Simulation summary

r2SCAN+D3(BJ) predicts that δ′-NbN [P63/mmc] has a unit cell volume of 42.16 Å³ and a number of formula units Z of 2. PET-OMAD-S (machine-learned potential) gives NiCuAsO [#129] a unit-cell volume of 121.5 Å³ and a number of formula units Z of 2.